DFT results

Task: estimate the GGA-PBEsol result for Nb4C3Si (space group No. 194).
Answer: unit-cell volume (Z = 2) 197.3 Å³

Q: What does r²SCAN give for Cu4Hg2Si2Te7S (space group P1)?
A: The unit-cell volume is 431.5 Å³, the number of formula units Z is 1 and the volume per atom is 26.97 Å³.

Q: What does r2SCAN+D3(BJ) give for Po3As2 (space group No. 166)?
A: The unit-cell volume (hexagonal axes, 15 atoms) is 445.2 Å³ and the volume per atom is 29.68 Å³.

Q: What does rSCAN give for vacancy-ordered double perovskite rubidium hexachlorotellurate?
A: The unit-cell volume is 1080 Å³ and the number of formula units Z is 4.